IrAu$_{4}$Zn$_{5}$ (P4/mmm, No. 123) by r2SCAN → interband imaginary permittivity ε″ at 3 eV 8.2, interband imaginary permittivity ε″ at 5 eV 5.1
TaNbSe (P4/nmm, No. 129) by r2SCAN+rVV10 → interband imaginary permittivity ε″ at 0.5 eV 62, interband imaginary permittivity ε″ at 0.75 eV 35, interband imaginary permittivity ε″ at 1 eV 35, interband imaginary permittivity ε″ at 1.25 eV 47, interband imaginary permittivity ε″ at 1.5 eV 28, interband imaginary permittivity ε″ at 2 eV 16
BaMg6Sn4 (P-6m2) by r2SCAN → interband imaginary permittivity ε″ at 0.5 eV 24, interband imaginary permittivity ε″ at 0.75 eV 36, interband imaginary permittivity ε″ at 1 eV 26, interband imaginary permittivity ε″ at 1.25 eV 18, interband imaginary permittivity ε″ at 1.5 eV 15, interband imaginary permittivity ε″ at 2 eV 27
YScCuAl (F$\bar{4}$3m, No. 216) by r2SCAN → interband imaginary permittivity ε″ at 0.5 eV 75, interband imaginary permittivity ε″ at 0.75 eV 19, interband imaginary permittivity ε″ at 1 eV 13, interband imaginary permittivity ε″ at 1.25 eV 20, interband imaginary permittivity ε″ at 1.5 eV 20, interband imaginary permittivity ε″ at 2 eV 15
HfTaCAs (P$\bar{3}$m1, No. 164) by r2SCAN → interband imaginary permittivity ε″ at 3 eV 13, interband imaginary permittivity ε″ at 5 eV 11
HfTi (Cmcm, No. 63) by r2SCAN → interband imaginary permittivity ε″ at 0.5 eV 40, interband imaginary permittivity ε″ at 0.75 eV 41, interband imaginary permittivity ε″ at 1 eV 41, interband imaginary permittivity ε″ at 1.25 eV 36, interband imaginary permittivity ε″ at 1.5 eV 35, interband imaginary permittivity ε″ at 2 eV 27
La$_{2}$PdGe$_{3}$ (Fmmm, No. 69) by r2SCAN → interband imaginary permittivity ε″ at 3 eV 15, interband imaginary permittivity ε″ at 5 eV 8.9
Ti$_{6}$RhIr (Cmmm, No. 65) by r2SCAN → interband imaginary permittivity ε″ at 3 eV 15, interband imaginary permittivity ε″ at 5 eV 11
BaLaI4 (C2/c) by r2SCAN+rVV10 → interband imaginary permittivity ε″ at 3 eV 0.24, interband imaginary permittivity ε″ at 5 eV 5.6
InGa$_{8}$ (I4/mmm, No. 139) by r2SCAN → interband imaginary permittivity ε″ at 3 eV 4.6, interband imaginary permittivity ε″ at 5 eV 0.96
SmPdTl (P$\bar{6}$2m, No. 189) by r2SCAN → interband imaginary permittivity ε″ at 0.5 eV 50, interband imaginary permittivity ε″ at 0.75 eV 32, interband imaginary permittivity ε″ at 1 eV 29, interband imaginary permittivity ε″ at 1.25 eV 24, interband imaginary permittivity ε″ at 1.5 eV 23, interband imaginary permittivity ε″ at 2 eV 22
AgBiIn4Se8 (R3m) by r2SCAN+rVV10 → interband imaginary permittivity ε″ at 0.5 eV 2.6, interband imaginary permittivity ε″ at 0.75 eV 1.4, interband imaginary permittivity ε″ at 1 eV 0.98, interband imaginary permittivity ε″ at 1.25 eV 0.97, interband imaginary permittivity ε″ at 1.5 eV 2.0, interband imaginary permittivity ε″ at 2 eV 3.4
NbVCo (Imma, No. 74) by r2SCAN → interband imaginary permittivity ε″ at 0.5 eV 95, interband imaginary permittivity ε″ at 0.75 eV 59, interband imaginary permittivity ε″ at 1 eV 47, interband imaginary permittivity ε″ at 1.25 eV 44, interband imaginary permittivity ε″ at 1.5 eV 40, interband imaginary permittivity ε″ at 2 eV 33
Ta$_{2}$CuAu (P4mm, No. 99) by r2SCAN → interband imaginary permittivity ε″ at 3 eV 15, interband imaginary permittivity ε″ at 5 eV 12
Fe2PtAu (Pmmm) by r2SCAN → interband imaginary permittivity ε″ at 3 eV 13, interband imaginary permittivity ε″ at 5 eV 6.9
Y$_{6}$ZnS$_{4}$ (Cmcm, No. 63) by r2SCAN → interband imaginary permittivity ε″ at 3 eV 5.6, interband imaginary permittivity ε″ at 5 eV 4.5